Calculated properties

| Crystal | Space group | Functional | Result |
|---|---|---|---|
| AgAu2Bi | P4/mmm | r²SCAN | resistivity × MFP, worst axis 14.0 ×10⁻¹⁶ Ω m² |
| triclinic PdAgAu₄ | P-1 | r²SCAN | resistivity × MFP, worst axis 11.6 ×10⁻¹⁶ Ω m² |
| trigonal Cu₃AmS₃ | P-31m | r²SCAN | resistivity × MFP, worst axis 37.7 ×10⁻¹⁶ Ω m²; current spin polarization 100 % |
| Cu2MnCr3O8 | R-3m | r²SCAN+U | resistivity × MFP, worst axis 279 ×10⁻¹⁶ Ω m²; current spin polarization 100 % |